Simulation summary

r2SCAN meta-GGA gives Ba2Ga2O5 (space group Imma) a hole mass (along a) of 0.71 m_e and a hole mass (along c) of 9.9 m_e.